* CuScS2 (space group P2_1/m, no. 11), temperature: 300: self-consistent phonons (a learned potential corrected by r2SCAN, on DFT's structure as the potential relaxed it when warm) lattice anharmonicity σ at 300 K (SCPH with an r²SCAN-corrected force field, zero-point effects omitted) 0.34